TmAcWO₆ (P312), Tm-on-Ac antisite defect / r²SCAN with HSE06 band edges / emission width at 300 K (electron capture at charge +1): 0.72 eV
CaMnGeO4 (Pnma), at a temperature of 600 K / r²SCAN+U / lattice thermal conductivity (a): 2.1 W/(m K) / lattice thermal conductivity (b): 3.0 W/(m K) / lattice thermal conductivity (c): 3.3 W/(m K)
NbV2S2Se4 (P3m1), alternating spin-up and spin-down (11-20) planes / HLE17 / largest spin moment on one atom: 1.284 μB
Ag4Au5Sn (P4/mmm) / r2SCAN / mean Bader basin volume (Ag): 16.1 Å³ / mean Bader basin volume (Au): 20.2 Å³ / mean Bader basin volume (Sn): 18.0 Å³
YMg2Ga3 (P-3m1) / r2SCAN / colour CIELAB (L*): 84 / colour CIELAB (a*): 2 / colour CIELAB (b*): -3 / colour CIELAB (C*): 4
BiInS3 (Pnma) / r²SCAN+rVV10 / mean electron mass: 0.41 m_e
KTb(C2O4)(SO4)·H2O (P21/c) / r²SCAN+rVV10 / hole mass (along a): 7.5 m_e
Sc2AgZn (Pmma) / r2SCAN / elastic constant (C11): 137 GPa / elastic constant (C12): 63.4 GPa / elastic constant (C13): 49.4 GPa / elastic constant (C22): 115 GPa / elastic constant (C23): 73.1 GPa / elastic constant (C33): 140 GPa
Fe8Al (I4/mmm) / r2SCAN (remark: 40% if the elements aren't told apart) / share of the equilibrium shape on its main form of face: 20 %
manganese uranate (Imma) / r²SCAN+U / electrons per atom (filled shells, Mn 3d): 5.1 / band centre from the valence band top (filled shells, Mn 3d): -2.92 eV / electrons per atom (filled shells, U 6d): 1.6 / band centre from the valence band top (filled shells, U 6d): -4.91 eV / electrons per atom (filled shells, U 5f): 2.4 / band centre from the valence band top (filled shells, U 5f): -3.24 eV
Tl2AlF5 (Cmcm) / r2SCAN / strongest infrared line: 314 cm-1 / strongest infrared line's intensity: 507 km/mol / total infrared intensity: 2261 km/mol / highest polar longitudinal frequency: 652 cm-1
YBi2WO8 (Cmmm) / r2SCAN / absorption of a small sphere in water (400 to 700 nm): 8.6 μm²/μm³ / absorption of a small sphere in water (700 to 1350 nm): 1.6 μm²/μm³